* orthorhombic Fr$_{2}$MnSe$_{2}$ (Ibam): HSE06 hybrid DFT calculated E$_{g}$ 2.67 eV